Simulation summary

## Co2TiSi in Fm-3m, neutral Co vacancy, Co-rich
r2SCAN results
formation energy: 0.93 eV

## Ti3Ir2Ge3 in P-62m, neutral antisite titanium on the iridium sublattice (Ti(Ir)), 24-atom cell, from the pure elements
PET-OMat-S (machine-learned potential) results
formation energy: 1.91 eV

## Ba2Au4Zn3Ga in P-4m2, neutral antisite gold on the zinc sublattice (Au(Zn)) (5-fold site), 30-atom cell, from the pure elements
PET-OMat-S (machine-learned potential) results
formation energy: -0.09 eV

## Ba3Ir2O7 in I4/mmm, neutral vacant oxygen site (Va(O)), O-rich
r2SCAN results
formation energy: 3.14 eV

## Ge4Si7C in R3, neutral vacant silicon site (Va(Si)) (site 3 of 5), 24-atom cell, from the pure elements
HSE06 results
remark: doubtful: it includes the strain energy of another functional's geometry
formation energy: 2.62 eV

## MnCoNi6 in C2/m, neutral vacant nickel site (Va(Ni)) (next to 1 Co, 3 Mn and 8 Ni), 32-atom cell, from the pure elements
PET-OMat-S (machine-learned potential) results
formation energy: 1.66 eV

## HfPtZn in Cmcm, neutral Zn vacancy, Zn-rich
PBEsol results
formation energy: 1.39 eV

## Ba21Al40 in P31m, neutral vacant barium site (Va(Ba)), site 3c at 0.33 0 0.32, Ba-rich
r2SCAN results
formation energy: 1.71 eV